[r²SCAN] Ag2Al2SSe3 (space group C2, no. 5), +3.6% uniaxial strain along [100]: total (electronic + ionic) dielectric constant = 8
[r2SCAN + spin-orbit coupling] La4FeSn (space group Immm, no. 71): MAE per unit volume = 0.20 MJ/m³, magnetocrystalline anisotropy energy = 0.23 meV per magnetic atom, spin contribution to the magnetization = 0.10 T
[HSE06] LiTaO2 (space group P6_3/mmc, no. 194), vacancy on the tantalum sublattice: (2-/3-) defect level above the top of the valence band = 2.19 eV, (2-/3-) defect level below the bottom of the conduction band = 0.50 eV
[HSE06] a-Zr2Al2O7, hafnium substituting for zirconium, mean over sites (remark: this method failed its lab check; a learned potential made the glass; the carrier often lies away from the defect): (1+/0) defect level above the top of the valence band = 0.79 eV, (1+/0) defect level below the bottom of the conduction band = 4.48 eV, (0/1-) defect level above the top of the valence band = 4.81 eV, (0/1-) defect level below the bottom of the conduction band = 0.46 eV
[r²SCAN] LaPd4In2Ga (space group R-3m): color coordinate L* = 76, a* (CIELAB colour) = 10, CIELAB b* (+ yellow, − blue) = 9, C* value in CIELAB color space = 14
[HSE06] SrGa2O4 (space group P2_1, no. 4): calculated minimum direct band gap = 4.81 eV, calculated E_gap with SO coupling = 4.81 eV; vs observed: SrGa2O4 (phase not stated): optical gap = 4.7 eV (optical absorption)
[r2SCAN+rVV10] Ba2HOBr (space group P3m1, no. 156), at 600 K: lattice thermal conductivity along the a axis within a single 100 nm grain = 1.8 W/(m·K), phonon thermal conductivity in the b direction inside one 100 nm grain = 1.8 W/(m·K), phonon thermal conductivity in the c direction inside one 100 nm grain = 1.3 W/(m·K)
[r2SCAN+rVV10 shifted to the HSE06 gap] AgInGeTe4 (space group I-4, no. 82): n_⊥c (λ = 589 nm) = 4.32, n_c(589 nm) = 3.91
[r²SCAN] CaLa2Zn2 (space group Cmcm, no. 63): imaginary dielectric function ε_2 (interband only) at 0.5 eV = 92, imaginary dielectric function ε_2 (interband only) at 0.75 eV = 62, imaginary dielectric function ε_2 (interband only) at 1 eV = 42, imaginary dielectric function ε_2 (interband only) at 1.25 eV = 32, imaginary dielectric function ε_2 (interband only) at 1.5 eV = 27, imaginary dielectric function ε_2 (interband only) at 2 eV = 18
[r2SCAN+rVV10] amorphous Al51Si20Y15La14 oxide (remark: a learned potential made the glass; this method failed its lab check; its conductivities tend to be low): thermal conductivity at 600 K from Allen-Feldman theory = 1.08 W/(m·K)
[r²SCAN] Na2Si3P3 (space group C2/m, no. 12): average Bader charge of Na = 0.84 e, average Bader charge of Si = 1.17 e, average Bader charge of P = -1.74 e
[SCAN] Nb3Pd (space group Pm-3n, no. 223) (remark: doubtful: it includes the strain energy of another functional's geometry): ΔE_f = -0.2 eV per atom